Simulation summary

Ag2SiSe3 in P21/c, electrons by r2SCAN + spin-orbit coupling -> (S²σ/τ)_max at T = 900 K subject to abs(S) ≥ 100 μV/K 8.8 ×10¹⁰ W/(m K² s)
GeAsS in Pnna, holes by HSE06 + spin-orbit coupling -> maximum PF/τ at 300 K 18 ×10¹⁰ W/(m K² s), maximum PF/τ at 600 K 29 ×10¹⁰ W/(m K² s), maximum PF/τ at 900 K 33 ×10¹⁰ W/(m K² s)